formula	symmetry	method	remark	result
vanadium rhodium platinum germanide (V2Rh3PtGe2)	P-4m2	DFT (PBE)	-	total magnetic moment 0.00 μB per formula unit
Sr13Mg2	P-1	DFT (r2SCAN)	-	total spin moment 1.07 μB/formula unit
cobalt ferrite	Fd-3m	DFT (PBE)	doubtful	total magnetic moment 5.00 μB per formula unit
RbNdS2	R-3m	MGGAC	other calculations of this phase find no net moment	net magnetic moment 3.0 μB/formula unit